Computed values

[rVV10] ZrPb2S5Se (P3m1), on the lattice of ZrSn2S5Se: lowest zone-center optical phonon frequency (negative if imaginary) = 17.40 cm-1
[MACE-MPA-0 (machine-learned potential)] Bi2O2Te (I4/mmm): lowest zone-center optical phonon frequency (negative if imaginary) = 34.71 cm-1
[GGA-PBEsol] titanium gallium phosphide (Ti2GaP) (Cmcm): lowest zone-center optical phonon frequency (negative if imaginary) = 79.61 cm-1
[r²SCAN] Li2ThSnSe4 (P2/m): lowest zone-center optical phonon frequency (negative if imaginary) = 21.04 cm-1